Crystal; Theory; Strongest Raman line [cm-1]
Heusler Ni2VGa; r²SCAN; 139